[HSE06 + SOC] Bi2O2Te (I4/mmm): intrinsic σ/τ at 300 K = 1.6 ×10¹⁸ per Ω m s, intrinsic σ/τ at 600 K = 6.2 ×10¹⁸ per Ω m s, intrinsic σ/τ at 900 K = 12 ×10¹⁸ per Ω m s
[r2SCAN + SOC] 4H-tin diselenide (remark: The undoped crystal's own electrons and holes change the coefficient by 10 μV/K or more up to 10¹⁸ per cm³ at 600 K and up to 10¹⁹ at 900 K, and the second set's often at heavier doping and lower temperature too. Those values, of which some even have their sign reversed, hang on the gap, and on giving electrons and holes the same relaxation time. r2SCAN usually makes a gap too narrow. HSE06 gives these bands a gap of 1.03 eV): intrinsic σ/τ at 600 K = 0.018 ×10¹⁸ per Ω m s, intrinsic σ/τ at 900 K = 0.31 ×10¹⁸ per Ω m s
[r2SCAN + SOC] HgGa₂Se₂ (R3̄m, No. 166): intrinsic σ/τ along the a axis at 900 K = 0.0012 ×10¹⁸ per Ω m s, undoped electrical conductivity over relaxation time along the c axis at 900 K = 0.0030 ×10¹⁸ per Ω m s
[HSE06 + SOC] PdAs2 (Pa-3): intrinsic σ/τ at 300 K = 64 ×10¹⁸ per Ω m s, intrinsic σ/τ at 600 K = 71 ×10¹⁸ per Ω m s, intrinsic σ/τ at 900 K = 83 ×10¹⁸ per Ω m s
[r2SCAN + SOC] Sr₃Si₂P₄ (C2/c, No. 15) (remark: The undoped crystal's own electrons and holes change the coefficient by 10 μV/K or more up to 10¹⁸ per cm³ at 900 K, and the second set's often at heavier doping and lower temperature too. Those values hang on the gap, and on giving electrons and holes the same relaxation time. r2SCAN usually makes a gap too narrow. HSE06 gives these bands a gap of 1.56 eV): intrinsic σ/τ at 600 K = 8.3e-05 ×10¹⁸ per Ω m s, intrinsic σ/τ at 900 K = 0.0071 ×10¹⁸ per Ω m s
[r2SCAN + SOC] silver phosphate (Pmn2₁, No. 31) (remark: The undoped crystal's own electrons and holes change the coefficient by 10 μV/K or more up to 10¹⁹ per cm³ at 600 K and up to 10²⁰ at 900 K, and the second set's often at heavier doping and lower temperature too. Those values, of which some even have their sign reversed, hang on the gap, and on giving electrons and holes the same relaxation time. r2SCAN usually makes a gap too narrow. HSE06 gives these bands a gap of 1.85 eV): intrinsic σ/τ along the a axis at 600 K = 0.022 ×10¹⁸ per Ω m s, intrinsic σ/τ along the a axis at 900 K = 0.32 ×10¹⁸ per Ω m s, b-axis electrical conductivity per relaxation time σ/τ of the undoped material at 600 K = 0.026 ×10¹⁸ per Ω m s, b-axis electrical conductivity per relaxation time σ/τ of the undoped material at 900 K = 0.36 ×10¹⁸ per Ω m s, undoped electrical conductivity over relaxation time along the c axis at 600 K = 0.015 ×10¹⁸ per Ω m s, undoped electrical conductivity over relaxation time along the c axis at 900 K = 0.22 ×10¹⁸ per Ω m s
[r2SCAN + SOC] Ag₉BS₆ (P1, No. 1) (remark: The undoped crystal's own electrons and holes change the coefficient by 10 μV/K or more up to 10¹⁸ per cm³ at 600 K and up to 10¹⁹ at 900 K, and the second set's often at heavier doping and lower temperature too. Those values, of which some even have their sign reversed, hang on the gap, and on giving electrons and holes the same relaxation time. r2SCAN usually makes a gap too narrow. HSE06 gives these bands a gap of 1.17 eV): relaxation-time-normalized electrical conductivity of the undoped crystal along its most conductive axis at 600 K = 0.019 ×10¹⁸ per Ω m s, relaxation-time-normalized electrical conductivity of the undoped crystal along its most conductive axis at 900 K = 0.26 ×10¹⁸ per Ω m s, undoped conductivity-to-relaxation-time ratio in the second most conductive principal direction at 600 K = 0.016 ×10¹⁸ per Ω m s, undoped conductivity-to-relaxation-time ratio in the second most conductive principal direction at 900 K = 0.22 ×10¹⁸ per Ω m s, relaxation-time-normalized conductivity at 600 K (undoped, third-highest principal value) = 0.014 ×10¹⁸ per Ω m s, relaxation-time-normalized conductivity at 900 K (undoped, third-highest principal value) = 0.20 ×10¹⁸ per Ω m s
[r2SCAN + SOC] BiSe2 (C2/m) (remark: The undoped crystal's own electrons and holes change the coefficient by 10 μV/K or more up to 10¹⁸ per cm³ at 600 K and up to 10¹⁹ at 900 K, and the second set's often at heavier doping and lower temperature too. Those values hang on the gap, and on giving electrons and holes the same relaxation time. r2SCAN usually makes a gap too narrow. HSE06 gives these bands a gap of 0.99 eV): intrinsic σ/τ at 600 K = 0.0061 ×10¹⁸ per Ω m s, intrinsic σ/τ at 900 K = 0.13 ×10¹⁸ per Ω m s
[r2SCAN + SOC] MgHg₂S₃ (Cmc2₁, No. 36) (remark: The undoped crystal's own electrons and holes change the coefficient by 10 μV/K or more up to 10¹⁸ per cm³ at 900 K, and the second set's often at heavier doping and lower temperature too. Those values hang on the gap, and on giving electrons and holes the same relaxation time. r2SCAN usually makes a gap too narrow. HSE06 gives these bands a gap of 1.74 eV): intrinsic σ/τ at 600 K = 7.1e-05 ×10¹⁸ per Ω m s, intrinsic σ/τ at 900 K = 0.0057 ×10¹⁸ per Ω m s
[HSE06 + SOC] Sb4SiTe7 (P-3m1): intrinsic σ/τ along the a axis at 600 K = 1.1 ×10¹⁸ per Ω m s
[HSE06 + SOC] BiP₅ (P2₁/m, No. 11): relaxation-time-normalized electrical conductivity of the undoped crystal along its most conductive axis at 300 K = 11 ×10¹⁸ per Ω m s, relaxation-time-normalized electrical conductivity of the undoped crystal along its most conductive axis at 600 K = 19 ×10¹⁸ per Ω m s, relaxation-time-normalized electrical conductivity of the undoped crystal along its most conductive axis at 900 K = 28 ×10¹⁸ per Ω m s, undoped conductivity-to-relaxation-time ratio in the second most conductive principal direction at 300 K = 9.1 ×10¹⁸ per Ω m s, undoped conductivity-to-relaxation-time ratio in the second most conductive principal direction at 600 K = 12 ×10¹⁸ per Ω m s, undoped conductivity-to-relaxation-time ratio in the second most conductive principal direction at 900 K = 17 ×10¹⁸ per Ω m s
[r2SCAN + SOC] ordered Cd₀.₅Zn₀.₅Te (P4̄m2, No. 115): intrinsic σ/τ along the a axis at 600 K = 3.7e-05 ×10¹⁸ per Ω m s, intrinsic σ/τ along the a axis at 900 K = 0.0030 ×10¹⁸ per Ω m s, undoped electrical conductivity over relaxation time along the c axis at 600 K = 3.4e-05 ×10¹⁸ per Ω m s, undoped electrical conductivity over relaxation time along the c axis at 900 K = 0.0028 ×10¹⁸ per Ω m s